First-principles data

According to EAM (force field), NiCu [Pm-3m] has a unit cell volume (Z = 1) of 24.21 Å³.
According to HSE06, Mg2ZnCd3Se3Te3 [Cm, monoclinic] has a unit cell volume of 724.6 Å³ and a number of atoms in the cell of 24.